Calculated properties

* RbAgMgSe2 in #67: r2SCAN+rVV10 shifted to the HSE06 gap refractive index in the long-wavelength limit 2.19, ion-clamped dielectric constant 4.81, refractive index at a wavelength of 589 nm 2.31, zero-frequency electronic birefringence Δn(0) 0.030, refractive-index anisotropy at 589 nm 0.034, Abbe's number 13
* CsMnS2 in #15: r2SCAN+rVV10 shifted to the HSE06 gap refractive index in the long-wavelength limit 2.22, ion-clamped dielectric constant 4.92, refractive index at a wavelength of 589 nm 2.20, zero-frequency electronic birefringence Δn(0) 0.419, refractive-index anisotropy at 589 nm 0.527, direct-transition absorption onset at α = 1 × 10⁴ cm⁻¹ 1.42 eV
* BaYOsO6 in #149: r2SCAN shifted to the HSE06 gap refractive index in the long-wavelength limit 2.52, ion-clamped dielectric constant 6.37, refractive index at a wavelength of 589 nm 1.53, zero-frequency electronic birefringence Δn(0) 0.402, refractive-index anisotropy at 589 nm 0.786, direct-transition absorption onset at α = 1 × 10⁴ cm⁻¹ 1.46 eV
* C14H18Ag2Br4N2 in #14: r2SCAN+rVV10 shifted to the HSE06 gap refractive index in the long-wavelength limit 1.79, ion-clamped dielectric constant 3.20, refractive index at a wavelength of 589 nm 1.83, zero-frequency electronic birefringence Δn(0) 0.162, refractive-index anisotropy at 589 nm 0.179, Abbe's number 22
* NiSn2F6 in #15: r2SCAN+U shifted to the HSE06 gap refractive index in the long-wavelength limit 1.76, ion-clamped dielectric constant 3.11, refractive index at a wavelength of 589 nm 1.81, zero-frequency electronic birefringence Δn(0) 0.052, refractive-index anisotropy at 589 nm 0.066, Abbe's number 22
* HgInAlTe2Se2 in P1: r2SCAN+rVV10 shifted to the HSE06 gap refractive index in the long-wavelength limit 2.83, ion-clamped dielectric constant 8.02, refractive index at a wavelength of 589 nm 3.32, zero-frequency electronic birefringence Δn(0) 0.123, refractive-index anisotropy at 589 nm 0.157, direct-transition absorption onset at α = 1 × 10⁴ cm⁻¹ 1.81 eV
* thallium hafnium bromide in #148: r2SCAN+rVV10 shifted to the HSE06 gap refractive index in the long-wavelength limit 2.12, ion-clamped dielectric constant 4.48, refractive index at a wavelength of 589 nm 2.20, zero-frequency electronic birefringence Δn(0) 0.023, refractive-index anisotropy at 589 nm 0.027, Abbe's number 18
* BaCeCuSe3 in #63: r2SCAN+rVV10 shifted to the HSE06 gap refractive index in the long-wavelength limit 2.37, ion-clamped dielectric constant 5.62, refractive index at a wavelength of 589 nm 2.48, zero-frequency electronic birefringence Δn(0) 0.077, refractive-index anisotropy at 589 nm 0.100, direct-transition absorption onset at α = 1 × 10⁴ cm⁻¹ 2.85 eV